Simulation summary

Cu2ZnB2S5 (Cm, #8) was studied in hybrid DFT (HSE06), where its ΔEf equals -0.5 eV/atom.
Cr2CCl2 (P-3m1) (transition: Néel) was studied in PBE force theorem, where its Weiss constant θ from force-theorem Jij equals -153 K, its energy width of the spin-wave dispersion within the force-theorem approach equals 431 meV and its speed of spin waves within the force-theorem approach equals 74.2 km/s.
Within DFT (PBEsol), B2AsSb (R3m, #160) (-1.5% uniaxial strain along [0001]) is found to have a polycrystalline longitudinal sound velocity of 6.705 km/s, a transverse sound velocity vt of the polycrystalline aggregate of 4.199 km/s and an elastic Debye temperature θD of 551.3 K.
ZrAgCuAl (P4mm) was studied in SevenNet-0 (machine-learned potential), where its volume per atom equals 17 A^3/atom.
Within DFT (r2SCAN), Pd4As3Se5 (R3, #146) is found to have a mass density of 7.40 g/cm³, an energy relative to competing phases of 15 meV atom⁻¹, a crystal binding energy relative to isolated atoms of 3.49 eV/atom and a DOS at EF of 0.44 per eV per atom.
Sr2PtCuAs2 (strontium platinum copper arsenide) (P-6m2, #187) was studied in DFT (r2SCAN), where its mass density equals 6.99 g/cm³, its energy relative to competing phases equals 5 meV atom⁻¹, its crystal binding energy relative to isolated atoms equals 4.20 eV/atom and its DOS at EF equals 0.30 per eV per atom.
the Li-Mg-Cd compound LiMgCd (Pnma, #62) was studied in r2SCAN, for the best-conducting or the mean polarisation, where its ħω_p of the lowest plasmon (most conductive polarisation or polarisation average) equals 8.89 eV.
the Nb-Ni-Sn compound NbNiSn (P6_3mc, #186) was studied in DFT (r2SCAN), where its ΔEf equals -0.2 eV/atom.
Cs2LiVO4 (cesium lithium vanadium oxide) (Cmc2_1, #36) was studied in DFT (r2SCAN), where its mass density equals 4.26 g/cm³, its energy relative to competing phases equals -28 meV atom⁻¹ and its crystal binding energy relative to isolated atoms equals 4.82 eV/atom.
CuAu-ordered GaAlAs2 (P-4m2, #115) (+1.6% uniaxial strain along [001], other dimensions held) was studied in DFT (PBE) (remark: doubtful), where its average electron effective mass equals 0.07 m_0.
Within r2SCAN+U, Cr3O4 (chromium oxide) (Immm, #71) is found to have a ΔEf of -2.0 eV/atom. Experiment gives Cr3O4 (phase not stated) a formation enthalpy of -1417.5 kJ/mol, or -2.0987 eV/atom (298 K).
CaAlPO (P4/nmm, #129) was studied in DFT (r2SCAN), where its mass density equals 2.27 g/cm³, its energy relative to competing phases equals 602 meV atom⁻¹, its crystal binding energy relative to isolated atoms equals 4.50 eV/atom and its DOS at EF equals 0.27 per eV per atom.
the Sc-Fe compound ScFe12 (I4/mmm, #139) was studied in DFT (r2SCAN), where its volume per atom equals 13 A^3/atom.
Within DFT (PBE), TaReB (tantalum rhenium boride) (Cmcm, #63) is found to have a volume per atom of 13 A^3/atom.
Within GW (G0W0 from PBEsol), KLiTe (potassium lithium telluride) (P4/nmm, #129) is found to have a calculated smallest valence-to-conduction band gap at the same k-point of 3.788 eV.
KLiO8I2 (R-3m, #166) was studied in CHGNet 0.3.0 (machine-learned potential), where its volume per atom equals 17 A^3/atom.